DFT results

Task: estimate the r²SCAN+rVV10 result for ScZr₂Sb in Cmcm.
Answer: magnetic moment 0.00 μB per formula unit

Task: estimate the r2SCAN result for YbNi₄Au in F4̄3m.
Answer: magnetic moment 2.26 μB per formula unit

Task: estimate the PBEsol result for SrCo₂As₂ in I4/mmm (remark: other calculations of this phase find no net moment).
Answer: magnetic moment 0.77 μB per formula unit

Task: estimate the r2SCAN result for YCuAsI in P3̄m1.
Answer: magnetic moment 0.00 μB per formula unit

Task: estimate the r2SCAN result for KNaAg₂Zn₂Si₂O₈ in P1.
Answer: magnetic moment 0.00 μB per formula unit

Task: estimate the HSE06+D3 result for Hg₃Se₂S in C2.
Answer: magnetic moment 0.00 μB per formula unit

Q: What does r2SCAN give for LiAl5S8 in F-43m?
A: The magnetic moment is 0.00 μB per formula unit.

Task: estimate the B3LYP result for Cs₂HfO₃ in Cmcm.
Answer: magnetic moment 0.00 μB per formula unit

Q: What does HSE06 give for TiAg in Pm-3m (remark: doubtful; another spin order may be lower)?
A: The magnetic moment is 1.45 μB per formula unit.

Q: What does DD-RSH-CAM give for Mg₂MnBr₆ in P3̄1m (remark: other calculations of this phase find no net moment)?
A: The magnetic moment is 5.00 μB per formula unit.

Task: estimate the BEEF-vdW result for MgLa2FeSe6 in R-3 (remark: another spin order may be lower).
Answer: magnetic moment 1.33 μB per formula unit

Q: What does r2SCAN give for Ti₃Be₇Si₂ in Cm?
A: The magnetic moment is 0.00 μB per formula unit.

Q: What does PBEsol give for CoNi2Cu4 in Immm (remark: another spin order may be lower)?
A: The magnetic moment is 2.12 μB per formula unit.

Q: What does r2SCAN give for OsN₂F₃ in C2/c?
A: The magnetic moment is 0.00 μB per formula unit.

Task: estimate the PBE result for CdZn₃BeS₅ in P1.
Answer: magnetic moment 0.00 μB per formula unit

Q: What does PBE give for Ir2Pt6B in I4/mmm?
A: The magnetic moment is 0.00 μB per formula unit.

Task: estimate the HSE06+D3 result for CdI2-type titanium(II) bromide.
Answer: magnetic moment 0.00 μB per formula unit

Q: What does r2SCAN give for Ca5SnGeTe3 in Amm2?
A: The magnetic moment is 0.00 μB per formula unit.

Q: What does HSE06 give for FeMg₂ in Cmcm (remark: another spin order may be lower)?
A: The magnetic moment is 2.77 μB per formula unit.

Q: What does rev-vdW-DF2 give for BaCu in R3̄m?
A: The magnetic moment is 0.00 μB per formula unit.

Q: What does r²SCAN+rVV10 give for K₄BeP₂ in R3̄m?
A: The magnetic moment is 0.00 μB per formula unit.

Task: estimate the r2SCAN result for CaZr₂₀Nb₆N₂₇ in Fm3̄m.
Answer: magnetic moment 0.00 μB per formula unit

Task: estimate the r²SCAN+rVV10 result for LiGe₂N₃ in Cmc2₁.
Answer: magnetic moment 0.00 μB per formula unit

Q: What does r2SCAN give for ScTi₂VO₆ in R3 (remark: other calculations of this phase find no net moment)?
A: The magnetic moment is 4.00 μB per formula unit.

Task: estimate the PBE result for HoRu₂Ge₂ in I4/mmm (remark: 4f moments left out).
Answer: magnetic moment 0.00 μB per formula unit

Task: estimate the PBEsol result for CuCoNi₂ in F4̄3m (remark: another spin order may be lower).
Answer: magnetic moment 2.61 μB per formula unit

Task: estimate the r²SCAN+rVV10 result for Ni3S8 in R-3.
Answer: magnetic moment 1.04 μB per formula unit

Q: What does B3LYP give for Cu₈SnSi₃S₁₂ in P1?
A: The magnetic moment is 0.00 μB per formula unit.

Task: estimate the r2SCAN result for Co₂Ru₂GaAl₃ in P4/nmm.
Answer: magnetic moment 0.00 μB per formula unit

Task: estimate the r²SCAN+U+rVV10 result for FeGaCl5 in C2/c.
Answer: magnetic moment 0.00 μB per formula unit

Q: What does r2SCAN give for Re3Ni in P63/mmc?
A: The magnetic moment is 0.00 μB per formula unit.

Task: estimate the r2SCAN result for lanthanum orthotantalate (LaTaO₄) in C2/c.
Answer: magnetic moment 0.00 μB per formula unit